Calculated properties

When CuNi in Pmma (on the lattice of CuPt) is calculated with PBEsol+DMFT, the largest lasting moment of a d shell in the paramagnet is 0.462 μB, the largest instantaneous moment of a d shell is 1.024 μB and the mass enhancement of the quasiparticles is 3.013.
We ran r2SCAN + spin-orbit coupling on MgBaSi in P4/nmm, no. 129 (remark: The undoped crystal's own electrons and holes change the coefficient by 10 μV/K or more up to 10²⁰ per cm³ at 300 K, up to 10²⁰ at 600 K and up to 10²¹ at 900 K, and the second set's often at heavier doping and lower temperature too. Those values hang on the overlap, and on giving electrons and holes the same relaxation time. r2SCAN can close a real gap. HSE06 gives these bands no gap) and found that its undoped conductivity over relaxation time (a, 300 K) is 36 ×10¹⁸ per Ω m s, its undoped conductivity over relaxation time (a, 600 K) is 38 ×10¹⁸ per Ω m s, its undoped conductivity over relaxation time (a, 900 K) is 41 ×10¹⁸ per Ω m s, its undoped conductivity over relaxation time (c, 300 K) is 12 ×10¹⁸ per Ω m s, its undoped conductivity over relaxation time (c, 600 K) is 12 ×10¹⁸ per Ω m s and its undoped conductivity over relaxation time (c, 900 K) is 12 ×10¹⁸ per Ω m s.
We ran r2SCAN+rVV10 on CdPb2O2BrCl in Cm, no. 8 and found that its energy of formation is -1.35 eV per atom.
We ran r2SCAN on RhAuS2 in C2/c, no. 15 (for T = 600 K) and found that its lattice thermal conductivity (a) is 4.3 W/(m K), its lattice thermal conductivity (b) is 6.2 W/(m K) and its lattice thermal conductivity (c) is 5.9 W/(m K).
We ran r2SCAN on LaRhSi in P4/nmm and found that its permittivity at 633 nm (ε1) is 3.6 and its permittivity at 633 nm (ε2) is 13.
We ran GAM on SnWV6 in Pm-3, no. 200 (in the unit cell of V6WGe) and found that its theoretical band gap is 0.00 eV.
When AlInZnTe3Se in P1, no. 1 is calculated with r2SCAN+rVV10, the elastic constant (C24) is 2.8 GPa, the elastic constant (C25) is -0.4 GPa, the elastic constant (C26) is -2.9 GPa, the elastic constant (C34) is 3.2 GPa, the elastic constant (C35) is 3.7 GPa and the elastic constant (C36) is -1.4 GPa.
When AlPt2Sc3 in Immm, no. 71 (under biaxial strain of -3% in the (001) plane) is calculated with HSE06, the density of states within about 0.2 eV of the Fermi level is 0.436 states/eV per atom, the energy relative to the unstrained cell is 20.08 meV/atom and the mean in-plane stress, positive in tension is -5.926 GPa.
When Lu3Ga5O12 garnet is calculated with r2SCAN, the highest phonon frequency is 764 cm-1, the mean phonon frequency is 361 cm-1, the Debye temperature of the mean phonon frequency is 693 K, the widest phonon gap is 24 cm-1, the zero point energy is 67.2 meV/atom and the isochoric specific heat at 298 K is 0.356 J/(g K).
When Ga2ZnSc2 in C2/m, no. 12 is calculated with r2SCAN, the shear modulus is 59.2 GPa, the Young's modulus is 145 GPa, the Poisson ratio is 0.23, the density is 5.33 g/cm³, the hydrostatic bulk modulus is 88.6 GPa and the universal anisotropy index is 0.12.
We ran HSE06 on MnPrO4 in I41/amd, no. 141 (remark: 4f levels left out) and found that its theoretical least direct gap is 3.36 eV.
We ran r2SCAN+rVV10 on trititanium aluminide (10-10) deposited on ScPt (110) and found that its work of separation is 3.51 J/m², its shortest distance across is 2.47 Å and its contact potential is -0.14 eV.
When C6H8Li2O4 in P-1, no. 2 is calculated with r2SCAN+rVV10, the electron mass within layers is 14 m_e, the electron density of states mass is 9.7 m_e, the effective density of conduction states at 300 K is 7.6e+20 per cm³, the distance to the next conduction band is 0.07 eV, the hole mass is 22 m_e and the hole mass within layers is 34 m_e.
When the (110) facet of cubic rhenium trioxide (terminated by a half-occupied layer of O, with ReO beneath) is calculated with r2SCAN, the tensile surface stress averaged over directions is -2.7 N/m.
We ran r2SCAN on YV5Co3 in R-3m and found that its density is 6.55 g/cm³, its energy above competing phases is 267 meV/atom, its cohesive energy is 4.51 eV/atom and its states at Fermi level is 0.81 per eV per atom.
When interstitial H in Mg2GaPN4 in Pmn21 is calculated with DD-RSH-CAM, the transition level above valence band (+1/-1) is 3.42 eV and the transition level below conduction band (+1/-1) is 1.48 eV.
We ran r2SCAN+rVV10 on CdH2S2O8 in P21/c, no. 14 and found that its field gradient Vzz (Cd) is 3.40 ×10²¹ V/m² and its field gradient's asymmetry (Cd) is 0.65.
We ran r2SCAN with HSE06 band edges on a largely disordered Cu3Zr gate on a-ZrO2, with 7 interfacial O atoms per nm² (remark: a learned potential made the glass; doubtful) and found that its hole barrier is 4.104 eV.
We ran r2SCAN on Li2Rb2SiO4 in P-1, no. 2 and found that its bulk over shear modulus is 1.98, its longitudinal sound speed is 4.90 km/s, its transverse sound speed is 2.70 km/s, its mean sound speed is 3.00 km/s, its Debye temperature is 369 K and its minimum lattice thermal conductivity is 0.98 W/(m K).
When LaHfCo in P4/nmm is calculated with r2SCAN, the states at the Fermi level is 0.93 per eV per atom.
We ran r2SCAN+rVV10 on AlK2RbAs2 in Ibam, no. 72 and found that its field gradient Vzz (As) is -9.21 ×10²¹ V/m², its field gradient's asymmetry (As) is 0.18, its quadrupole coupling size (As) is 69.3 MHz and its highest NQR line (As) is 34.8 MHz.
We ran HSE06 on Ni2CuSrF8 in Cmmm, no. 65 and found that its theoretical band gap is 4.54 eV.
When BaGaF5 in C2/c is calculated with r2SCAN, the nearest neighbours (Ga–F) is 1.83 Å and the nearest neighbours (Ba–F) is 2.58 Å.
When WSnS2Se2 in C2/m, no. 12 is calculated with PBEsol+SOC, the density of states within about 0.2 eV of the Fermi level is 0.424 states/eV per atom.